First-principles data

r²SCAN+U run on Fe2Mo3O12 (Imm2, #44) finished: unit-cell volume (34 atoms) = 521.9 Å³